Computed values

r2SCAN gives Hf3TaN4 in Pmm2 (+0.75% uniaxial strain along [100]) a longest distance from Hf to its first shell of neighbours of 2.281 Å and a mean transverse strain of -0.155 %.